DFT results

DFT (r2SCAN) run on BaPdO₃ (100) (space group #221) finished: surface energy σ = 0.9 J/m^2
DFT (r2SCAN) run on HfTa2Co2CuInSn2 (space group Amm2), (131) surface finished: surface energy σ = 1.1 J/m^2